Simulation summary

r2SCAN shifted to the HSE06 gap predicts that Li4P2S6 [P-3m1] has a long-wavelength index of refraction of 2.27, an optical dielectric constant of 5.15, a refractive index at a wavelength of 589 nm of 2.36, a birefringence Δn at long wavelengths of 0.228, a 589 nm birefringence of 0.254 and an Abbe value of 20.
r2SCANh gives K4NaTa5O15 [Pmm2] a net magnetization of 0.00 μB per atom.
DFT-r2SCAN predicts that KZnBr3·2H2O [P2_1/c] has an energy separation between the two highest valence bands of 0.00 eV.
DFT-HSE06 gives SrSiF6·2H2O [C2/m] a calculated smallest direct band-gap energy Eg,dir of 8.11 eV.
DFT-r2SCAN gives the (103) surface of La2BiO2 [I4/mmm] (ending in O over La2Bi) an azimuthally averaged tensile surface stress of 1.0 N/m.
DFT-r2SCAN predicts that a sulfur dopant on a nitrogen site in pyrite-type GeN2 (1 in 16) has a substitutional energy of 4.27 eV.
MGGAC predicts that the Sc3Ru2Au(101) surface [P4/mmm] (12.3 Å film) has a WF of 3.38 eV.
r2SCAN with HSE06 band edges gives an iron dopant on a scandium site in KScO2 [R-3m] (in the growth that favours it most) a defect formation energy E^f for a mid-gap Fermi level of 0.95 eV.
DFT-HSE06 predicts that a manganese dopant on a magnesium site in tilasite (CaMg(AsO4)F) has a (2+/+) charge transition level above the VBM of 1.15 eV, a (2+/+) charge transition level below the CBM of 5.17 eV, a (+/0) charge transition level above the VBM of 2.69 eV and a (+/0) charge transition level below the CBM of 3.62 eV.
PBEsol+DMFT gives Co2In3 [P-3m1] a largest screened d-shell local moment in the paramagnetic phase of 0.340 μ_B, a largest instantaneous d-shell moment m_inst of 1.408 μ_B and a quasiparticle mass renormalization of 1.601.
HSE03 gives HfOBr2 [R3m] (at 0.5 GPa) a calculated band gap of 3.22 eV.
DFT-r2SCAN predicts that LuMgHf2N4 [Imma] has an enthalpy of formation of -1.84 eV atom⁻¹.
r2SCAN+D3 gives C15 NbCo2 a cell parameter a of 6.745 angstrom. Experimentally, it has a = 6.773 Å (C15, 298 K).
MACE-MPA-0 (machine-learned potential) gives ZrTa2NbSi2 [Cm] (remark: without LO-TO splitting) a highest phonon wavenumber at q = 0 (without LO–TO splitting) of 327 cm-1.
DFT-PBEsol predicts that V4Pd [Fmmm] has a DOS near EF (about ±0.4 eV) of 1.300 states/eV per atom.
r2SCAN+D3(BJ) predicts that BiSF [P6_3mc] has an isotropic shear modulus μ (Hill approximation) of 18.66 GPa, a VRH Young's modulus of 50.62 GPa, a ΔE relative to Pnma of 64.24 meV atom⁻¹, a Poisson's ratio (Voigt–Reuss–Hill average) of 0.356 and a polycrystalline longitudinal elastic wave velocity vl of 3.515 km s⁻¹.